DFT results

Crystal; Symmetry; Functional; Remark; Result
CsHfBr₃; No. 194; PBEsol; -; "conventional cell volume 312.3 Å³; number of formula units Z 2"
Co₃NiSi₈; No. 221; optB88-vdW; -; conventional cell volume (12 atoms) 156.1 Å³
Ga₃PAs₂; No. 156; PBE; -; "conventional cell volume (Z = 1) 136.4 Å³; volume per atom 22.73 Å³"
SrCaSi₄; No. 164; r2SCAN; -; "conventional cell volume 134.5 Å³; number of atoms in the cell 6; volume per atom 22.41 Å³"
K₃TlNp₂S₆; No. 12; r2SCAN+rVV10; -; conventional cell volume (Z = 2) 656.6 Å³
InAl₃P₃As; No. 25; TM; -; "conventional cell volume 176.0 Å³; number of atoms in the cell 8"
Sc2InGaO6; R3; r2SCAN+D3(BJ); -; conventional cell volume (hexagonal axes, 30 atoms) 340.2 Å³
InAlN2; Pmn21; r2SCAN; -; "conventional cell volume 101.9 Å³; number of formula units Z 2; volume per atom 12.74 Å³"
WCoNi₆; No. 123; HSEsol; -; "conventional cell volume 87.51 Å³; number of atoms in the cell 8"
FeO; No. 15; r2SCAN+U; -; "conventional cell volume 82.40 Å³; number of formula units Z 4"
In₂Al₂P₃As; No. 160; r2SCAN; -; conventional cell volume (hexagonal axes, 24 atoms) 567.1 Å³
FeIn₃O₅(OH)₂; No. 160; r2SCAN+rVV10; -; "conventional cell volume (hexagonal axes) 435.6 Å³; number of formula units Z 3; volume per atom 11.17 Å³"
ZnGa₂SnAs₄; No. 121; HSE06; -; "conventional cell volume 387.3 Å³; number of atoms in the cell 16"
Ni3O4; Cmmm; r2SCAN+rVV10; "not the ground state; doubtful"; "conventional cell volume 129.8 Å³; number of atoms in the cell 14"
CoCuSb₂; No. 164; r2SCAN; -; "conventional cell volume 71.40 Å³; number of formula units Z 1"
TlPtAsO₆; No. 149; MACE-MPA-0 (machine-learned potential); -; "conventional cell volume 111.8 Å³; number of atoms in the cell 9"
tetragonal LaVO₄; -; PBE; -; "conventional cell volume 372.4 Å³; number of atoms in the cell 24"
fluorite-type SiO₂; -; BKS (force field); -; "conventional cell volume 82.17 Å³; number of formula units Z 4"
HfNi₄As₄; No. 12; r2SCAN+rVV10; -; "conventional cell volume 292.9 Å³; number of atoms in the cell 18"
Cu5GaGe5BO18; P1; r2SCAN+U; -; "conventional cell volume 485.4 Å³; number of formula units Z 1"
cubic perovskite CaSnO3; Pm-3m; r2SCAN; -; "conventional cell volume 64.79 Å³; number of formula units Z 1; volume per atom 12.96 Å³"
BaSrHf₂O₆; No. 123; AM05; -; conventional cell volume (10 atoms) 141.0 Å³
MnCu; No. 123; PBEsol; -; "conventional cell volume 23.48 Å³; number of formula units Z 1"
RbAs₄O₆Br; No. 216; r2SCAN+rVV10; -; "conventional cell volume 967.7 Å³; number of atoms in the cell 48"
double perovskite Ba₂ZnWO₆; -; r2SCAN; -; conventional cell volume (Z = 4) 536.8 Å³
Hf3Zr3Fe8In2; Cm; HSE06; -; "conventional cell volume (32 atoms) 485.2 Å³; volume per atom 15.16 Å³"
SrEu₂Rh₈B₆; No. 69; PBE+U; -; conventional cell volume (Z = 4) 959.5 Å³
ScInS2Se; P2/m; PBEsol; -; conventional cell volume (5 atoms) 112.4 Å³
CsMnFeS₃; No. 20; r2SCAN+rVV10; -; "conventional cell volume 611.3 Å³; number of formula units Z 4"
ZnHfN2; P3m1; B3PW91; -; "conventional cell volume 48.25 Å³; number of formula units Z 1"
Cd2ZnS3; Imm2; r2SCAN; -; "conventional cell volume 279.7 Å³; number of atoms in the cell 12"
Sc3Zn4Si2; P-62m; r2SCAN; -; conventional cell volume (Z = 1) 147.7 Å³